First-principles data

| compound | symmetry | system | functional | adsorption energy of H on an anion [eV] |
|---|---|---|---|---|
| Li2MnO2 | P-3m1 | (0001) surface | r2SCAN+U | 1.30 |